{"formula": "Ga1 Hf2 Zn1", "sg": "Amm2", "xc": "r2SCAN", "unit cell volume [Å³]": 145.5, "number of formula units Z": 2, "volume per atom [Å³]": 18.19}
{"formula": "Cd3 Mg1 Te5 Zn1", "sg": "Cm", "xc": "r2SCAN", "unit cell volume [Å³]": 670.0, "number of formula units Z": 2, "volume per atom [Å³]": 33.50}
{"formula": "Ni1 Rh1", "sg": "P4/mmm", "xc": "r2SCAN", "unit-cell volume (Z = 1) [Å³]": 24.32, "volume per atom [Å³]": 12.16}
{"formula": "4H-Ag", "sg": "P63/mmc", "xc": "MACE-MPA-0 (machine-learned potential)", "unit cell volume (4 atoms) [Å³]": 72.10, "volume per atom [Å³]": 18.02}
{"formula": "Fe1 O3 Ti1", "sg": "Amm2", "xc": "r2SCAN", "conventional cell volume (Z = 2) [Å³]": 116.8, "volume per atom [Å³]": 11.68}
{"formula": "N2 Na1 Ta1", "sg": "Cm", "xc": "HSE06", "conventional cell volume (8 atoms) [Å³]": 95.12}
{"formula": "MgYGaGe2", "sg": "P3m1", "xc": "r2SCAN+SOC", "cell volume V (5 atoms) [Å³]": 108.5}
{"formula": "O12 Pb1 Se4 Sn1", "sg": "P1̄", "xc": "MACE-MPA-0 (machine-learned potential)", "cell volume V (18 atoms) [Å³]": 304.3, "volume per atom [Å³]": 16.91}
{"formula": "F6 Mo1 Sc1", "sg": "P4/mmm", "xc": "PBE", "volume of the unit cell (Z = 1) [Å³]": 136.1, "volume per atom [Å³]": 17.01}
{"formula": "Ge4 Si1 Sn1", "sg": "I4̄m2", "xc": "r2SCAN", "unit cell volume (12 atoms) [Å³]": 290.1}
{"formula": "NaBaInP2", "sg": "P21/c", "xc": "PBE", "cell volume V [Å³]": 550.0, "number of atoms in the cell": 20, "volume per atom [Å³]": 27.50}
{"formula": "In2CuTiS4", "sg": "Amm2", "xc": "r2SCAN", "conventional cell volume (16 atoms) [Å³]": 375.2, "volume per atom [Å³]": 23.45}
{"formula": "Ag1 Ca2 In1", "sg": "P4/mmm", "xc": "HSE06", "cell volume (Z = 1) [Å³]": 110.3}
{"formula": "IrAs3", "sg": "Im-3", "xc": "PBEsol", "unit cell volume [Å³]": 610.7, "number of formula units Z": 8}
{"formula": "Mg1 Pt2", "sg": "Fd3̄m", "xc": "WC", "unit-cell volume (24 atoms) [Å³]": 412.1}
{"formula": "OsSeS", "sg": "Pca21", "xc": "HSEsol", "unit cell volume (Z = 4) [Å³]": 188.8, "volume per atom [Å³]": 15.73}
{"formula": "Ag1 In1 Te2", "sg": "I4̄2m", "xc": "GAM", "cell volume V [Å³]": 643.4, "number of formula units Z": 4, "volume per atom [Å³]": 40.21}
{"formula": "ordered Cs₂AgP₀.₅As₀.₅", "sg": "Amm2", "xc": "PET-MAD-S 1.6 (machine-learned potential)", "unit cell volume [Å³]": 574.5, "number of atoms in the cell": 16}
{"formula": "B1 Co1 Fe1", "sg": "P4/mbm", "xc": "r2SCAN", "volume of the unit cell [Å³]": 106.3, "number of formula units Z": 4}
{"formula": "Al1 Co1 Mo1", "sg": "P31m", "xc": "PBE", "cell volume V (9 atoms) [Å³]": 123.2}
{"formula": "Cs1 F6 Hg1 In1", "sg": "P312", "xc": "PBEsol", "unit cell volume (9 atoms) [Å³]": 191.0, "volume per atom [Å³]": 21.22}
{"formula": "Cd1 Te6 Zn5", "sg": "Pmm2", "xc": "PBEsol", "volume of the conventional unit cell [Å³]": 346.5, "number of atoms in the cell": 12}
{"formula": "Cu2 Ge3 Y2", "sg": "Cmcm", "xc": "r2SCAN", "unit cell volume (Z = 4) [Å³]": 508.5}
{"formula": "Ge3 Pb1", "sg": "P6̄m2", "xc": "r2SCAN+rVV10", "unit-cell volume (8 atoms) [Å³]": 215.9}